## BiTeBr on In2Se3-tet
r2SCAN+rVV10 results
remark: unreliable, as it has next to no gap
binding energy per unit area: 10.31 meV/Å^2
van der Waals gap: 3.469 Å

## MoTeS on ZrSSe
r2SCAN+rVV10 results
binding energy per unit area: 15.69 meV/Å^2
van der Waals gap: 3.347 Å
potential step due to the interface dipole: -0.006 eV

## PtTeS on MoTe2
r2SCAN+rVV10 results
remark: unreliable, as it has next to no gap
binding energy per unit area: 17.27 meV/Å^2
van der Waals gap: 3.471 Å
potential step due to the interface dipole: 0.49 eV

## MgBr2 on GaS
r2SCAN+rVV10 results
binding energy per unit area: 10.6 meV/Å^2
van der Waals gap: 3.48 Å
potential step due to the interface dipole: -0.0541 eV

## PbO/ZrSeS vdW heterojunction
r2SCAN+rVV10 results
binding energy per unit area: 12.3 meV/Å^2
van der Waals gap: 3.46 Å
potential step due to the interface dipole: -0.420 eV

## phosphorene on PtO2
r2SCAN+rVV10 results
binding energy per unit area: 18.68 meV/Å^2
van der Waals gap: 2.998 Å

## Mo0.5W0.5S2 on MoTe2
r2SCAN+rVV10 results
binding energy per unit area: 17.48 meV/Å^2
van der Waals gap: 3.646 Å
potential step due to the interface dipole: 0.091 eV

## SnSe2 on PbI2
r2SCAN+rVV10 results
binding energy per unit area: 10.11 meV/Å^2
van der Waals gap: 3.579 Å
potential step due to the interface dipole: 0.078 eV